We ran linear response in r²SCAN on MoAlSi (P3₂12) and found that its λep is 0.40. We ran linear response in r²SCAN on TiNb₂B (Cmcm) (spin-orbit: if heavy) and found that its λep is 0.98. We ran linear response in r²SCAN on V₃Al₂C (P4₁32) and found that its λep is 0.39. We ran linear response in PBEsol on TaVC₂ (R3̄m) and found that its λep is 0.75. We ran linear response in r²SCAN on LaY2Mg (R-3m) (spin-orbit: if heavy) and found that its λep is 0.71.